Computed values

## bcc tungsten
DFT-PBE results
max. Γ phonon freq. (computed cell): 176.3 cm⁻¹
ν_VRH: 0.291
aggregate compressional wave velocity V_P: 5.163 km/s
S-wave velocity of the polycrystalline material: 2.802 km/s
elastic Debye temperature θ_D: 368.2 K
observed: Poisson's ratio = 0.27 (polycrystal, 298 K, typical value, isotropic), longitudinal speed of sound = 5.221 km/s (293 K, annealed), transverse speed of sound = 2870 m/s (bcc), Debye temperature = 388 K (calorimetric)

## B1 lithium chloride
DFT-PBEsol results
max. Γ phonon freq. (computed cell): 245.5 cm⁻¹

## Sr (Im-3m)
DFT-PBEsol results
max. Γ phonon freq. (computed cell): 107.9 cm⁻¹
ν_VRH: 0.266
observed: Sr (fcc, Fm-3m): Poisson's ratio = 0.28 (polycrystal, derived from measured elastic moduli)

## tin dioxide (P42/nmc)
DFT-PBEsol results
max. Γ phonon freq. (computed cell): 683.1 cm⁻¹

## Al3BAs4 (P-43m)
DFT-PBEsol results
max. Γ phonon freq. (computed cell): 528.9 cm⁻¹
formation energy referenced to the F-43m phases of AlAs and BAs: 132.8 meV/atom

## La3Zn2Ag (P-3m1)
PET-OMAD-S (machine-learned potential) results
max. Γ phonon freq. (computed cell): 115.3 cm⁻¹
formation energy referenced to the Pm-3m phases of LaZn and LaAg: 5.346 meV/atom